Computed values

LaPtCuSn2 intermetallic in P21/m, #11 by DFT (r2SCAN) => states at the Fermi level 0.42 per eV per atom
CdNiFe4O8 in R3m, (11-20) surface by r2SCAN+U => adsorption energy of NH3 on a metal or metalloid ion -1.54 eV
Ga2 Ge1 Mg1 N4 in I-42m, #121 by DFT (r2SCAN) => bulk modulus 181 GPa
BiBr3 in C2/m by r2SCAN+rVV10 => electrons per atom (filled shells, Bi 6s) 2.0, band centre from the valence band top (filled shells, Bi 6s) -9.33 eV, electrons per atom (filled shells, Bi 6p) 2.0, electrons per atom (filled shells, Br 4p) 5.3, band centre from the valence band top (filled shells, Br 4p) -1.53 eV
Ti5MoN6 in C2/m, dilute Ca solute by DFT (r2SCAN) (remark: it replaces Ti) => heat of solution at saturation 1.03 eV, change of volume 6.8 Å³ per solute atom
lithium strontium gallium nitride LiSrGaN2 in C2/m, #12 by DFT (r2SCAN) => energy above hull 0.0 meV/atom, cohesive energy 3.91 eV/atom, density 4.93 g/cm³ [experiment: LiSrGaN2 (monoclinic): density 4.914 g/cm³ (173 K, calculated from X-ray cell)]
chromium aluminum carbide Cr2AlC in R-3m, #166 by DFT (r2SCAN) => colour CIELAB (L*) 77, colour CIELAB (a*) 6, colour CIELAB (b*) 8, colour CIELAB (C*) 10
Ir2Co3Rh intermetallic in Pmm2, #25 by PBEsol+DMFT => largest lasting moment of a d shell in the paramagnet 0.860 μB, largest instantaneous moment of a d shell 1.688 μB, mass enhancement of the quasiparticles 1.854